Computed values

[DFT (r2SCAN)] Zr5C3N2 (R-3m): cell volume V (hexagonal axes, Z = 3) = 380.7 Å³
[DFT (r2SCAN)] LuGaO3 (P6_3/mmc): cell volume = 119.1 Å³, number of atoms in the cell = 10
[DFT-PBEsol] FeCo2NiB4 (Pm): unit cell volume (Z = 1) = 60.82 Å³
[DFT (r2SCAN)] UO3 (Pmmm): unit cell volume = 366.6 Å³, number of atoms in the cell = 20
[DFT (r2SCAN)] CeNi3In6 (Pmmn): unit cell volume (Z = 2) = 398.2 Å³, volume per atom = 19.91 Å³
[DFT (r2SCAN)] TlBH4 (Imm2): cell volume V = 155.6 Å³, number of formula units Z = 2
[r²SCAN+rVV10] Ta3NbW2Pt2 (Pmm2): conventional cell volume = 133.1 Å³, number of formula units Z = 1
[MACE-MPA-0 (machine-learned potential)] GaAlNAs (P3m1): unit cell volume = 64.72 Å³, number of atoms in the cell = 4